First-principles data

Task: estimate the HSE06 result for CaCuTeF [P4/nmm] (+0.75% (001) biaxial strain).
Answer: (001) out-of-plane strain -0.813 %